DFT results

When Mg2VI6 (P-31m) is calculated with rVV10 (remark: other calculations of this phase find no net moment), the total magnetic moment per formula unit is 3.00 μB.

When BiV$_2$Ba$_5$O$_{10}$ (Cm) is calculated with r2SCAN (remark: another spin order may be lower), the total magnetic moment per formula unit is 3.01 μB.

We ran r²SCAN+U+rVV10 on ScCoCsCl$_6$ (C2) and found that its total magnetic moment per formula unit is 3.00 μB.

We ran r2SCAN on FeLaGeH (P4/nmm) and found that its total magnetic moment per formula unit is 0.00 μB.

We ran LDA on VZrSe4 (P-6m2) (remark: another spin order may be lower) and found that its total magnetic moment per formula unit is 0.76 μB.

We ran r²SCAN+rVV10 on HgNdCsTe$_3$ (Cmcm) (remark: 4f moments left out) and found that its total magnetic moment per formula unit is 0.00 μB.

We ran HSEsol on RbTlTa2O6 (Fm-3m) and found that its total magnetic moment per formula unit is 0.00 μB.

When MgSc$_2$Y (P4mm) is calculated with r2SCAN, the total magnetic moment per formula unit is 0.55 μB.